Ag2HgSnS3Se (space group Cm), -2% axial strain in the [010] direction | DFT-r2SCAN | min. optical phonon freq. at Γ (imag. as negative): 20.64 1/cm
GeS2 (space group I-42d) | DFT-HSE06 | min. optical phonon freq. at Γ (imag. as negative): 97.54 1/cm